crystal, space group, theory, net magnetization [μB/atom]
Co2SnS4, I-42m, r²SCAN, 0.00
CaAl2C2, P-3m1, r²SCAN, 0.00